At the r²SCAN+rVV10 level, Ia-3 Sc2O3(100) on I4/mmm Ba3In2O6(001) shows a work of separation of 1.43 J/m², a shortest distance across of 1.99 Å and an interface dipole of 1.03 eV. According to r²SCAN+D3(BJ), OsHCl6 (space group C2/m, no. 12) has a largest spin moment on one atom of 1.966 μB. At the r²SCAN+U level, Mo2CaBa3O9 (space group C2, no. 5) (evaluated at temperature T = 300 K) shows a lattice thermal conductivity (a) of 2.4 W/(m K), a lattice thermal conductivity (b) of 2.7 W/(m K) and a lattice thermal conductivity (c) of 2.2 W/(m K). At the r²SCAN+rVV10 level, Tb6Br7 (space group C2/m) shows a states at the Fermi level of 0.29 per eV per atom. According to r²SCAN+U, Ca2NiAsO6 (space group P21/m) has a formation energy of -2.14 eV per atom. At the DFT (r2SCAN) level, Au10Mg (space group C2/m, no. 12) shows a unscreened plasma energy of free electrons of 7.09 eV, a least unscreened plasma energy over polarisations of 6.87 eV, a plasmonic quality −ε1/ε2 at 633 nm of 3.8, a sunlight absorbed by an opaque piece of 21 %, a daylight through a 10 nm film of 56 % and a width of hyperbolic range of 0.00 eV. According to r²SCAN + spin-orbit coupling, electrons in RbAl(NH2)4 (space group P4/n) has a Seebeck coefficient at 900 K (doping 1e+18 per cm³) of -528 μV/K, a Seebeck coefficient at 900 K (doping 1e+19 per cm³) of -332 μV/K and a Seebeck coefficient at 900 K (doping 1e+20 per cm³) of -151 μV/K. According to DFT (r2SCAN), AuAg4O4 (space group I4/m, no. 87) has a unscreened plasma energy of free electrons of 2.42 eV, a least unscreened plasma energy over polarisations of 1.43 eV, a lowest plasmon of 1.27 eV, a width of clear window above plasmon of 0.22 eV, a sunlight absorbed by an opaque piece of 69 % and a daylight through a 10 nm film of 58 %. According to HSE06 + spin-orbit coupling, p-type carriers in ZnAgPS4 (space group Pna21, no. 33) has a highest power factor over relaxation time (300 K) of 8.0 ×10¹⁰ W/(m K² s), a highest power factor over relaxation time (600 K) of 15 ×10¹⁰ W/(m K² s) and a highest power factor over relaxation time (900 K) of 19 ×10¹⁰ W/(m K² s). At the DFT (r2SCAN) level, Sn3Mg3S4Se2 (space group P3m1, no. 156) shows a formation energy of -0.96 eV per atom. At the DFT (r2SCAN) level, Cu4TeSe5 (space group Pmmn) shows a field gradient Vzz (Te) of 26.1 ×10²¹ V/m² and a field gradient's asymmetry (Te) of 0.86. According to r²SCAN+rVV10, TiMn2Tl2Te6 (space group C2/m, no. 12) has a mean Bader basin volume (Tl) of 30.6 Å³, a mean Bader basin volume (Mn) of 13.1 Å³, a mean Bader basin volume (Ti) of 11.2 Å³ and a mean Bader basin volume (Te) of 38.2 Å³. At the DFT (r2SCAN) level, ZrCrAgS4 (space group P2/m, no. 10) shows a largest spin moment within a sphere of 2.76 μB. According to DFT (r2SCAN), PdZn2In (space group Cmcm) has a unscreened plasma energy of free electrons of 7.02 eV, a least unscreened plasma energy over polarisations of 6.09 eV, a lowest plasmon of 12.15 eV, a plasmonic quality −ε1/ε2 at 633 nm of 0.56, a sunlight absorbed by an opaque piece of 26 % and a daylight through a 10 nm film of 21 %. According to r²SCAN with HSE06's shift, amorphous Ge36Se45Te19 (remark: a learned potential made the glass; this method failed a lab check: Tauc gap, between like materials) has a computed Tauc gap of 0.975 eV. At the hybrid DFT (HSE06) level, a chemically disordered alloy of (YxSc1−x)2Si2O7 (x = 0.65) (space group C2/m, no. 12) (remark: The cell didn't keep the structure that is given, since the atoms of one kind of site moved 0.11 Å together, so its values are those of a distorted form) shows a computed band gap with spin-orbit coupling of 6.55 eV and a computed least direct gap of 6.64 eV. At the DD-RSH-CAM level, a Li-for-Zn substitution (Li_{Zn}) in Zn3Ag2F8 (space group C2/m, no. 12) (Wyck. 2a, frac. coords. 0 0 0) (remark: further charges may be stable) shows a transition level above valence band (0/-1) of 2.83 eV and a transition level below conduction band (0/-1) of 4.18 eV. At the r²SCAN+U level, PuNa2F6 (space group Immm, no. 71) shows a largest spin moment within a sphere of 3.53 μB. At the DFT (r2SCAN) level, Sn2Au2La3 (space group C2/m, no. 12) shows a bulk modulus of 66 GPa. According to DFT (r2SCAN), Ga3Nb5 (space group I4/mcm, no. 140) has a highest phonon frequency of 305 cm-1, a mean phonon frequency of 178 cm-1, a Debye temperature of the mean phonon frequency of 342 K, a widest phonon gap of 0 cm-1, a zero point energy of 33.1 meV/atom and an isochoric specific heat at 298 K of 0.277 J/(g K). At the DFT (r2SCAN) level, KNa2LiRh2O6 (space group C2/m) shows an electron mass (at 2° from the normal to the bc plane) of 3.8 m_e, an electron mass (at 2° from c) of 5.3 m_e and an electron mass (along b) of 8.9 m_e. According to DFT (r2SCAN), LaGaOS2 (space group Pca21) (at 600 K) has a cubic forces at classical thermal displacements percent of harmonic of 24, a four phonon percent of heat carrying phonons scattering of 9 and a tunnelling percent of conductivity of 11. According to DFT (r2SCAN), AuCa4Sb2 (space group I-42d, no. 122) has a formation energy of -1.04 eV per atom. According to hybrid DFT (HSE06), a P-for-Se substitution (P_{Se}) in gallium selenide (space group C2/m, no. 12) (4i site at (0.34, 0, 0.32)) (remark: further charges may be stable) has a transition level above valence band (0/-1) of 0.48 eV and a transition level below conduction band (0/-1) of 1.68 eV.